{"compound": "Zr₂N₂Te", "space_group": "No. 164", "method": "r²SCAN+SOC", "cell volume V [Å³]": 83.96, "number of formula units Z": 1, "volume per atom [Å³]": 16.79}
{"compound": "AuCu", "space_group": "No. 198", "method": "r²SCAN", "volume of the unit cell (8 atoms) [Å³]": 119.4}
{"compound": "Mo₂NbSb", "space_group": "No. 131", "method": "GGA-PBEsol", "conventional cell volume (8 atoms) [Å³]": 133.6}
{"compound": "LiCrS", "space_group": "F-43m", "method": "r²SCAN", "unit-cell volume (Z = 4) [Å³]": 191.9, "volume per atom [Å³]": 15.99}
{"compound": "Ba3NiO4", "space_group": "R-3c", "method": "PET-OMat-S (machine-learned potential)", "unit cell volume (hexagonal axes) [Å³]": 922.3, "number of formula units Z": 6, "volume per atom [Å³]": 19.21}
{"compound": "MgNd₂Ni₂", "space_group": "No. 127", "method": "PET-OMat-S (machine-learned potential)", "cell volume [Å³]": 218.7, "number of formula units Z": 2}
{"compound": "Na₃VB₆O₁₃", "space_group": "No. 19", "method": "MS2", "cell volume (Z = 4) [Å³]": 978.0, "volume per atom [Å³]": 10.63}
{"compound": "Ga₅AsNSb₃", "space_group": "No. 8", "method": "SevenNet-0 (machine-learned potential)", "unit-cell volume (20 atoms) [Å³]": 492.7}
{"compound": "PbO", "space_group": "No. 129", "method": "r²SCANh", "volume of the conventional unit cell [Å³]": 84.76, "number of formula units Z": 2, "volume per atom [Å³]": 21.19}
{"compound": "Li₃Cr₂O₅", "space_group": "No. 1", "method": "r²SCAN+U", "unit cell volume [Å³]": 169.6, "number of atoms in the cell": 20}
{"compound": "Al₄Ga₄SeSTe₁₀", "space_group": "No. 1", "method": "r²SCAN", "volume of the unit cell [Å³]": 615.7, "number of formula units Z": 1}
{"compound": "MoPt5", "space_group": "P4/mmm", "method": "r²SCAN", "unit cell volume (Z = 1) [Å³]": 91.76, "volume per atom [Å³]": 15.29}
{"compound": "Zr₃Co", "space_group": "No. 63", "method": "PET-OMAD-S (machine-learned potential)", "cell volume V [Å³]": 304.8, "number of atoms in the cell": 16}
{"compound": "ZrVIrSi₂", "space_group": "No. 119", "method": "SevenNet-0 (machine-learned potential)", "unit-cell volume (10 atoms) [Å³]": 155.4}
{"compound": "NiAs-type CrSe", "space_group": "No. 194", "method": "r²SCAN+rVV10", "unit cell volume (4 atoms) [Å³]": 76.00}
{"compound": "VNbO₅", "space_group": "No. 129", "method": "r²SCAN+D3(BJ)", "volume of the conventional unit cell (Z = 2) [Å³]": 183.3}
{"compound": "Pd₂B", "space_group": "No. 194", "method": "PET-OMat-S (machine-learned potential)", "unit cell volume [Å³]": 76.07, "number of formula units Z": 2, "volume per atom [Å³]": 12.68}
{"compound": "Cu₂GaBSe₄", "space_group": "No. 82", "method": "HSEsol", "unit cell volume (16 atoms) [Å³]": 301.9}
{"compound": "PtRh", "space_group": "No. 59", "method": "HISS", "unit cell volume [Å³]": 56.72, "number of formula units Z": 2}
{"compound": "Ag₅ZnAl₂", "space_group": "No. 55", "method": "r²SCAN", "unit cell volume [Å³]": 259.4, "number of atoms in the cell": 16, "volume per atom [Å³]": 16.21}
{"compound": "TlBiO₂", "space_group": "No. 166", "method": "r²SCAN+rVV10", "unit cell volume (hexagonal axes, Z = 3) [Å³]": 215.2, "volume per atom [Å³]": 17.93}
{"compound": "Nb2AlGeSb2", "space_group": "Amm2", "method": "r²SCAN", "cell volume V (Z = 2) [Å³]": 253.9, "volume per atom [Å³]": 21.16}
{"compound": "KInO₂", "space_group": "No. 166", "method": "LDA", "conventional cell volume (hexagonal axes, Z = 3) [Å³]": 194.0}
{"compound": "Mn₂NiCuAs₂", "space_group": "No. 31", "method": "r²SCAN", "unit cell volume (12 atoms) [Å³]": 173.3, "volume per atom [Å³]": 14.44}